Compound & Symmetry & Method & Result \\
\hline
LaKF4 & P4/mmm & r2SCAN & unit cell volume (Z = 1) 102.3 Å³; volume per atom 17.05 Å³ \\
Rb2BaSrSb2 & P-4m2 & SCAN+rVV10 & cell volume V 280.5 Å³; number of formula units Z 1 \\
Sr2Au2HfSe5 & C2/m & PBEsol & unit cell volume (20 atoms) 494.3 Å³ \\
Hf2CuIn & P4/mmm & PBEsol & unit cell volume (4 atoms) 73.88 Å³; volume per atom 18.47 Å³ \\
SrCaMg4Ga2Sn2 & Amm2 & r2SCAN & cell volume (20 atoms) 503.9 Å³ \\
Ba2Au7Ga12 & P-3 & r2SCAN & volume of the unit cell 424.4 Å³; number of formula units Z 1 \\
Ga3AlO6 & Cm & PBEsol & conventional cell volume 204.7 Å³; number of atoms in the cell 20; volume per atom 10.23 Å³ \\
Mg14CdSb & P-6m2 & MACE-MPA-0 (machine-learned potential) & unit-cell volume 363.4 Å³; number of formula units Z 1 \\